Q: What does DFT-r2SCAN give for ordered Mg0.25Zn0.75Ag in P4/mmm, No. 123?
A: The width of the energy range where the principal components of Re ε differ in sign is 0.00 eV and the mean imaginary part of the interband dielectric function from 800 to 2500 nm is 5.9.

Q: What does HSE06 + spin-orbit coupling give for mobile holes (h⁺) in Ag2GeTe2Se in Cmc21, No. 36?
A: The Seebeck coefficient α for a doping density of 1e+18/cm³ at 300 K is 579 μV/K, the Seebeck coefficient α for a doping density of 1e+19/cm³ at 300 K is 382 μV/K, the Seebeck coefficient α for a doping density of 1e+20/cm³ at 300 K is 194 μV/K and the Seebeck coefficient α for a doping density of 1e+21/cm³ at 300 K is 43 μV/K.

Q: What does DFT-r2SCAN give for K2TlGa3F12 in R-3m, No. 166?
A: The calculated minimum direct band gap with spin-orbit coupling is 5.13 eV.

Task: estimate the DFT-r2SCAN result for ScTaN2 in R3m, No. 160.
Answer: compression modulus 283 GPa

Q: What does DFT-HSE06 give for a radium-on-rubidium substitution (Ra_Rb) (next to 3 Cu, 4 K, 4 Rb and 3 Sb) in Rb3K2CuSb2 in R-3m, No. 166 (1 in every 12 substituted) (remark: doubtful)?
A: The ΔE_sub is 0.5 eV.

Task: estimate the DFT-r2SCAN result for Tb2Cu(SO4)2(OH)4 in P21/c, No. 14.
Answer: u_rms(O) along a at 298 K 0.098 Å, rms displacement u_rms of O along [010] at T = 298 K 0.106 Å and root mean square atomic displacement (O, ∥ c, 298 K) 0.102 Å

Q: What does DFT-r2SCAN give for Hf2MnNi3 in P63/mmc?
A: The g(E_F) is 0.74 per eV per atom.

Task: estimate the DFT-r2SCAN result for Zr3Cu in P4/mmm, No. 123.
Answer: G-modulus 43.6 GPa, E-modulus 115 GPa, Poisson ratio (ν) 0.32, calculated density 6.91 g/cm3, inverse volume compressibility 106 GPa and universal anisotropy factor A_U 0.71

Task: estimate the r²SCAN+rVV10 result for NaRu(OH)6 in R-3, No. 148.
Answer: compression modulus 51 GPa

Task: estimate the DFT-r2SCAN result for Fe8Pt6CoPd in P-1 (at 10 GPa).
Answer: maximum first-shell bond length around platinum 2.770 Å and (V − V_0)/V_0 -4.266 %

Task: estimate the r²SCAN+rVV10 result for Pa2SeCl8 in C2/m, No. 12.
Answer: occupied Cl 3p band center relative to the valence band maximum -2.35 eV

Q: What does r²SCAN+rVV10 give for Ba8P5 in C2/m, No. 12?
A: The average Bader volume of Ba is 39.7 Å^3 and the average Bader volume of P is 50.3 Å^3.

Q: What does r²SCAN+rVV10 give for Y5Al2Sb2 in Cmce, No. 64?
A: The d ln μ/d ln V of the magnetic moment μ is 1.43 and the inverse volume compressibility is 65.7 GPa.

Q: What does r²SCAN shifted to the HSE06 gap give for AgPtIO6 in P-31c, No. 163?
A: The calculated absorption threshold measured from the band-gap energy is 0.49 eV, the direct absorption onset at α = 10 μm⁻¹ is 2.86 eV, the 589 nm absorption coefficient due to k-conserving transitions is 0.00 per μm and the ideal solar cell efficiency η (thickness L = 0.5 μm, direct absorption) is 9.9 %.

Task: estimate the r²SCAN + spin-orbit coupling result for BiTeSe in C2/m (remark: The undoped crystal's own electrons and holes change the coefficient by 10 μV/K or more up to 10¹⁹ per cm³ at 600 K and up to 10²⁰ at 900 K, and the second set's often at heavier doping and lower temperature too. Those values hang on the gap, and on giving electrons and holes the same relaxation time. r2SCAN usually makes a gap too narrow. HSE06 gives these bands a gap of 0.33 eV).
Answer: largest principal value of the undoped σ/τ tensor at 300 K 0.030 ×10¹⁸ per Ω m s, largest principal value of the undoped σ/τ tensor at 600 K 1.4 ×10¹⁸ per Ω m s, largest principal value of the undoped σ/τ tensor at 900 K 6.4 ×10¹⁸ per Ω m s, second-largest principal value of intrinsic σ/τ at 300 K 0.021 ×10¹⁸ per Ω m s, second-largest principal value of intrinsic σ/τ at 600 K 0.75 ×10¹⁸ per Ω m s and second-largest principal value of intrinsic σ/τ at 900 K 3.2 ×10¹⁸ per Ω m s

Q: What does DFT-r2SCAN give for Ca4NF5 in Immm, No. 71?
A: The average on-site force constant of Ca is 143 N/m, the average on-site force constant of N is 151 N/m and the average on-site force constant of F is 79 N/m.